Simulation summary

K2S2O5 (space group P21/m); DFT (r2SCAN); avg. on-site spring constant k of K: 38 N/m; avg. on-site spring constant k of S: 854 N/m; avg. on-site spring constant k of O: 315 N/m
Zr5AlSb3 (space group P63/mcm, hexagonal); DFT (r2SCAN); avg. on-site spring constant k of Zr: 152 N/m; avg. on-site spring constant k of Al: 155 N/m; avg. on-site spring constant k of Sb: 145 N/m
monoclinic Pt3Si; DFT (r2SCAN); avg. on-site spring constant k of Pt: 174 N/m; avg. on-site spring constant k of Si: 165 N/m
Ba6TeSe2S3 (space group C2/m, monoclinic); r²SCAN+rVV10; avg. on-site spring constant k of Ba: 68 N/m; avg. on-site spring constant k of Te: 74 N/m; avg. on-site spring constant k of Se: 57 N/m; avg. on-site spring constant k of S: 56 N/m
Ba7Sn(BO3)6 (space group R-3, rhombohedral); DFT (r2SCAN); avg. on-site spring constant k of Ba: 104 N/m; avg. on-site spring constant k of Sn: 410 N/m; avg. on-site spring constant k of B: 594 N/m; avg. on-site spring constant k of O: 284 N/m
dipotassium hydrogen cyanurate (space group Cmcm, orthorhombic); DFT (r2SCAN); avg. on-site spring constant k of K: 35 N/m; avg. on-site spring constant k of C: 866 N/m; avg. on-site spring constant k of O: 404 N/m; avg. on-site spring constant k of N: 658 N/m; avg. on-site spring constant k of H: 258 N/m
Na2CdCl4 (space group Pbam); DFT (r2SCAN); avg. on-site spring constant k of Na: 28 N/m; avg. on-site spring constant k of Cd: 90 N/m; avg. on-site spring constant k of Cl: 54 N/m
AgBiP2S6 (space group P-1, triclinic); r²SCAN+rVV10; avg. on-site spring constant k of Ag: 40 N/m; avg. on-site spring constant k of Bi: 78 N/m; avg. on-site spring constant k of P: 364 N/m; avg. on-site spring constant k of S: 146 N/m
C6H4Cl2N2NiO (space group P2/c, monoclinic); r²SCAN+rVV10; avg. on-site spring constant k of Ni: 142 N/m; avg. on-site spring constant k of C: 804 N/m; avg. on-site spring constant k of O: 460 N/m; avg. on-site spring constant k of N: 566 N/m; avg. on-site spring constant k of H: 231 N/m; avg. on-site spring constant k of Cl: 78 N/m
AgBiSe3 (space group Cmcm, orthorhombic); r²SCAN+rVV10; avg. on-site spring constant k of Ag: 51 N/m; avg. on-site spring constant k of Bi: 58 N/m; avg. on-site spring constant k of Se: 79 N/m
Ag2ScAlO4 (space group P-3m1); DFT (r2SCAN); avg. on-site spring constant k of Ag: 137 N/m; avg. on-site spring constant k of Sc: 313 N/m; avg. on-site spring constant k of Al: 223 N/m; avg. on-site spring constant k of O: 215 N/m
scheelite europium(III) vanadate; DFT (r2SCAN); avg. on-site spring constant k of Eu: 177 N/m; avg. on-site spring constant k of V: 700 N/m; avg. on-site spring constant k of O: 218 N/m
KPrO2 (space group R-3m, rhombohedral); DFT (r2SCAN); avg. on-site spring constant k of K: 44 N/m; avg. on-site spring constant k of Pr: 204 N/m; avg. on-site spring constant k of O: 107 N/m
RuO2F (space group Pnna, orthorhombic); DFT (r2SCAN); avg. on-site spring constant k of Ru: 564 N/m; avg. on-site spring constant k of O: 229 N/m; avg. on-site spring constant k of F: 124 N/m
greenockite (cadmium monosulfide); r²SCAN+rVV10; avg. on-site spring constant k of Cd: 98 N/m; avg. on-site spring constant k of S: 128 N/m
GdMoO4Cl (space group C2/m); DFT (r2SCAN); avg. on-site spring constant k of Gd: 177 N/m; avg. on-site spring constant k of Mo: 969 N/m; avg. on-site spring constant k of O: 256 N/m; avg. on-site spring constant k of Cl: 65 N/m